Computed values

Crystal, Space group, Theory, Remark, Result
YAuOS, P2221, DFT (r2SCAN), -, energy above hull 84 meV/atom; cohesive energy 5.49 eV/atom; density 6.54 g/cm³; formation energy with spin-orbit coupling -2.148 eV/atom
Co2ZnPbF8, "P2/m, #10", r2SCAN+U, -, energy above hull 75 meV/atom; density 5.59 g/cm³; formation energy with spin-orbit coupling -2.372 eV/atom
C14H12O2, "P-1, #2", r2SCAN+rVV10, -, energy above hull 175 meV/atom; cohesive energy 5.20 eV/atom; density 1.33 g/cm³
C10H18N4O6, "P-1, #2", r2SCAN+rVV10, -, energy above hull 121 meV/atom; cohesive energy 4.58 eV/atom; density 1.55 g/cm³
VCaBaF7, "P21/c, #14", r2SCAN+U, -, energy above hull 30 meV/atom; density 4.20 g/cm³
Na3PrNd2Te6, C2/m, r2SCAN+rVV10, 4f levels left out, energy above hull 0.0 meV/atom; density 5.30 g/cm³; formation energy with spin-orbit coupling -1.565 eV/atom
pyrochlore V2Y2O7, -, r2SCAN+U, -, energy above hull 40 meV/atom; density 5.20 g/cm³
MnKP3O9, "R3, #146", r2SCAN+U, -, energy above hull 0.0 meV/atom; density 2.50 g/cm³